Simulation summary

[r2SCAN] CaRhPd₂Ga₄ (space group R3̄m): resistivity times mean free path along worst axis = 26.5 ×10⁻¹⁶ Ω m²
[r2SCAN] Ba₂Au₂Zn₃ (space group C2/m): resistivity times mean free path along worst axis = 25.3 ×10⁻¹⁶ Ω m²
[r2SCAN] Y₂PtCuAl₄ (space group Amm2): resistivity times mean free path along worst axis = 48.6 ×10⁻¹⁶ Ω m²
[r2SCAN] Sr3CaMg2 (space group P4/mmm): resistivity times mean free path along worst axis = 20.6 ×10⁻¹⁶ Ω m²
[r2SCAN+rVV10] Ba2TaAs3 (space group Cmcm): resistivity times mean free path along worst axis = 104 ×10⁻¹⁶ Ω m²
[r2SCAN] Pd₂RuO₆ (space group P4₂/mnm): resistivity times mean free path along worst axis = 38.2 ×10⁻¹⁶ Ω m², spin polarisation of current = 61 %
[r2SCAN] Ca2Al3Sn (space group R-3m): resistivity times mean free path along worst axis = 15.6 ×10⁻¹⁶ Ω m²
[r2SCAN] Mg4Ag3Ga5 (space group P-1): resistivity times mean free path along worst axis = 19.9 ×10⁻¹⁶ Ω m²
[r2SCAN] TbCu₄Al₈ (space group I4/mmm): resistivity times mean free path along worst axis = 18.3 ×10⁻¹⁶ Ω m²
[r2SCAN] Mg₃In₄ (space group Cmmm): resistivity times mean free path along worst axis = 13.5 ×10⁻¹⁶ Ω m²
[r2SCAN] YAu₅Al₂ (space group Immm): resistivity times mean free path along worst axis = 20.0 ×10⁻¹⁶ Ω m²
[r2SCAN] CaPd₅Sb₂ (space group Immm): resistivity times mean free path along worst axis = 21.5 ×10⁻¹⁶ Ω m²